[DFT-r2SCAN] LiCa2CuH6 (Fm-3m, No. 225): electron density of states mass = 1.3 m_e, effective density of conduction states at 300 K = 3.8e+19 per cm³, distance to the next conduction band = 0.62 eV, hole mass = 0.20 m_e, hole density of states mass = 0.43 m_e, effective density of valence states at 300 K = 7e+18 per cm³
[r2SCAN shifted to the HSE06 gap] RbBrO3 (R3m, No. 160): refractive index at long wavelengths = 1.73, electronic permittivity = 3.01, refractive index at 589 nm = 1.76, birefringence at long wavelengths = 0.209, birefringence at 589 nm = 0.226, Abbe number = 37
[r2SCAN+rVV10 with HSE06 band edges] HgCd2Te2Se (Cmc21), Te on Se's site, in the growth that favours it most: formation energy with Fermi level at valence band top (charge 0) = -0.09 eV
[DFT-r2SCAN] Ga(IO3)3 (P63) (remark: signs depend on the cell's orientation): piezoelectric strain coefficient (d14) = -1.2 pC/N, piezoelectric strain coefficient (d15) = 39.6 pC/N, piezoelectric strain coefficient (d31) = -2.8 pC/N, piezoelectric strain coefficient (d33) = 38.0 pC/N
[HSE06 + spin-orbit coupling] AlSb/In0.0625Ga0.9375As0.3125Sb0.6875 (substrate: InAs(001)): electron barrier from the first layer into the second = -0.709 eV, hole barrier from the first layer into the second = -0.370 eV, computed first layer's gap = 1.419 eV, computed second layer's gap = 0.341 eV
[r2SCAN+rVV10] AgC2N3 (Pnma, No. 62): field gradient Vzz (Ag) = -20.8 ×10²¹ V/m², field gradient's asymmetry (Ag) = 0.22
[DFT-PBEsol] Hg3ZnS2Te2 (Pmm2, No. 25): formation energy = -0.24 eV per atom
[DFT-r2SCAN] LiRa2RuO6 (Fm-3m): formation energy = -2.02 eV per atom
[PET-OMat-S (machine-learned potential)] DyCu2Si2 (I4/mmm, No. 139): formation energy = -0.60 eV per atom
[r2SCAN+rVV10] amorphous Sb24As18Se58 (remark: a learned potential made the glass): electronic dielectric constant = 9.69, static dielectric constant = 23.9
[PBE0] MgInAlTe4 (I-4, No. 82): computed band gap = 2.90 eV
[PBEsol+DMFT] Ti2Se3 (R-3m, No. 166), ε_[11-20] = +1%, uniaxial: largest lasting moment of a d shell in the paramagnet = 0.265 μB, largest instantaneous moment of a d shell = 1.583 μB, mass enhancement of the quasiparticles = 1.307
[r2SCAN+rVV10] C22H8F8 (P-1): energy above hull = 388 meV/atom, cohesive energy = 5.46 eV/atom, density = 1.83 g/cm³
[r2SCAN+rVV10] PbSc2Te4 (Cmcm, No. 63): mean Bader basin volume (Pb) = 26.8 Å³, mean Bader basin volume (Sc) = 11.9 Å³, mean Bader basin volume (Te) = 40.4 Å³
[GW (G0W0@r2SCAN)] Li2C2 (Immm, No. 71): computed least direct gap = 6.13 eV, quasiparticle weight at valence top = 0.77, quasiparticle weight at conduction bottom = 0.82
[r2SCAN+rVV10] AgScO2(01-12) with an Ag(100) overlayer: shortest distance across = 2.37 Å, interface dipole = 0.319 eV
[DFT-r2SCAN] BaB4O6F2 (Cc, No. 9): elastic constant (C11) = 143 GPa, elastic constant (C12) = 16.4 GPa, elastic constant (C13) = 18.6 GPa, elastic constant (C22) = 151 GPa, elastic constant (C23) = 21.2 GPa, elastic constant (C33) = 31.5 GPa
[r2SCAN shifted to the HSE06 gap] LiCaMgSiN3 (C2/m, No. 12): refractive index at 589 nm (at 4° from c) = 2.07, refractive index at 589 nm (nearly perpendicular to the bc plane) = 2.10, refractive index at 589 nm (along b) = 2.12
[r2SCAN+rVV10] GeSb2Se7 (P-1, No. 2): net magnetic moment = 0.00 μB per atom
[r2SCAN shifted to the HSE06 gap] CuMg14AlO16 (Pmmm): refractive index at 589 nm (along a) = 1.73, refractive index at 589 nm (along b) = 1.71, refractive index at 589 nm (along c) = 1.72
[DFT-HSE06] (1 0 0) RbBF4 surface (Pnma, No. 62), top layer Rb, then F, from the bulk band edges: surface electron affinity = -0.72 eV
[r2SCAN+rVV10] Tb3Dy2Te6 (C2/m, No. 12): volume = 30.9 Å³ per atom
[r2SCAN+rVV10] AgCuInGaTe4 (I-4, No. 82): electron mass (in the ab plane) = 0.078 m_e, electron mass (along c) = 0.077 m_e
[DFT-r2SCAN] Zr2TiInC (P4/mmm, No. 123) (remark: metallic, and in good metals electrons carry most of the heat): bulk over shear modulus = 1.73, longitudinal sound speed = 6.11 km/s, transverse sound speed = 3.49 km/s, mean sound speed = 3.88 km/s, Debye temperature = 442 K, minimum lattice thermal conductivity = 1.1 W/(m K)